DFT results

VCr2C [Cmcm], dilute Ge solute | DFT (r2SCAN) (remark: it replaces V; with a chemical potential of -1.2 eV for the replaced atom) | heat of solution from its element 0.94 eV
L12 Fe₃Ga [Pm-3m, #221], dilute Cu solute | DFT (r2SCAN) (remark: it replaces Fe; with a chemical potential of -0.14 eV for the replaced atom) | heat of solution from its element 0.28 eV
hexagonal HfMn₆Ge₆ [P6/mmm, #191], dilute S solute | DFT (r2SCAN) (remark: it replaces Ge; with a chemical potential of 0.0 eV for the replaced atom) | heat of solution from its element -0.04 eV
ThRh2Ge2 [I4/mmm], dilute Sn solute | DFT (r2SCAN) (remark: it replaces Ge; with a chemical potential of -0.73 eV for the replaced atom) | heat of solution from its element 0.15 eV
cubic TiW₇ [Im-3m, #229], dilute Si solute | DFT (r2SCAN) (remark: it replaces W; with a chemical potential of -0.02 eV for the replaced atom) | heat of solution from its element 0.36 eV
monoclinic Hf₅TaC₆ [C2/m, #12], dilute Al solute | DFT (r2SCAN) (remark: it replaces Hf; with a chemical potential of -2.21 eV for the replaced atom) | heat of solution from its element 1.31 eV
hexagonal Hf₅Al₃N [P6₃/mcm, #193], dilute Sn solute | DFT (r2SCAN) (remark: it replaces Al; with a chemical potential of -0.67 eV for the replaced atom) | heat of solution from its element -0.92 eV
MnP-type PdGe, dilute Ni solute | DFT (r2SCAN) (remark: it replaces Pd; with a chemical potential of -0.84 eV for the replaced atom) | heat of solution from its element -0.33 eV
orthorhombic LaMnSi₂ [Cmcm, #63], dilute Mo solute | DFT (r2SCAN) (remark: it replaces Mn; with a chemical potential of -0.53 eV for the replaced atom) | heat of solution from its element -0.21 eV
tetragonal CoNiSi₄ [P4/mmm, #123], dilute Sr solute | DFT (r2SCAN) (remark: it replaces Si; with a chemical potential of -0.32 eV for the replaced atom) | heat of solution from its element 4.54 eV
orthorhombic TiB [Pnma, #62], dilute Co solute | DFT (r2SCAN) (remark: it replaces B; with a chemical potential of -1.79 eV for the replaced atom) | heat of solution from its element 1.04 eV
orthorhombic YNi₂Si [Pnma, #62], dilute P solute | DFT (r2SCAN) (remark: it replaces Si; with a chemical potential of -1.57 eV for the replaced atom) | heat of solution from its element -2.12 eV
rhombohedral Sb [R-3m, #166], dilute Hf solute | r²SCAN+rVV10 (remark: it replaces Sb) | heat of solution from its element 0.66 eV | heat of solution at saturation 2.15 eV | change of volume -10.3 Å³ per solute atom
Fe7Al [I4/mmm], dilute Zn solute | DFT (r2SCAN) (remark: it replaces Al; with a chemical potential of -0.83 eV for the replaced atom) | heat of solution from its element 0.04 eV
cubic ScPd₂Ga [Fm-3m, #225], dilute Sn solute | DFT (r2SCAN) (remark: it replaces Ga; with a chemical potential of -0.79 eV for the replaced atom) | heat of solution from its element -0.75 eV
V3CP [Cmcm], dilute Sb solute | DFT (r2SCAN) (remark: it replaces P; with a chemical potential of -1.99 eV for the replaced atom) | heat of solution from its element 1.09 eV
hexagonal Co₂Al₅ [P6₃/mmc, #194], dilute Mn solute | DFT (r2SCAN) (remark: it replaces Co; with a chemical potential of -1.24 eV for the replaced atom) | heat of solution from its element -0.34 eV
orthorhombic Ni₂Si, dilute Cr solute | DFT (r2SCAN) (remark: it replaces Ni; with a chemical potential of -0.64 eV for the replaced atom) | heat of solution from its element 0.25 eV
rutile-type IrO₂, dilute Co solute | DFT (r2SCAN) (remark: it replaces Ir; with a chemical potential of -0.65 eV for the replaced atom) | heat of solution from its element -1.31 eV
rhombohedral Sc₄SeS₂ [R-3m, #166], dilute Mn solute | DFT (r2SCAN) (remark: it replaces S; with a chemical potential of -4.25 eV for the replaced atom) | heat of solution from its element 0.79 eV
TiGeSi [C2/c], dilute P solute | DFT (r2SCAN) (remark: it replaces Si; with a chemical potential of -0.27 eV for the replaced atom) | heat of solution from its element -0.73 eV
tetragonal Fe₂B [I4/mcm, #140], dilute Pt solute | DFT (r2SCAN) (remark: it replaces Fe; with a chemical potential of -0.19 eV for the replaced atom) | heat of solution from its element 0.21 eV
orthorhombic CaAuIn₂ [Cmcm, #63], dilute Si solute | DFT (r2SCAN) (remark: it replaces In; with a chemical potential of -0.26 eV for the replaced atom) | heat of solution from its element 0.57 eV
MoP [P-6m2], dilute Ca solute | DFT (r2SCAN) (remark: it replaces Mo; with a chemical potential of -1.16 eV for the replaced atom) | heat of solution from its element 0.46 eV